Calculated properties

1. ZnAuY2 in #6: DFT (r2SCAN) cell volume 93.98 Å³, number of atoms in the cell 4, volume per atom 23.49 Å³
2. RhLi2Sb in #216: r2SCAN+rVV10 cell volume (16 atoms) 239.7 Å³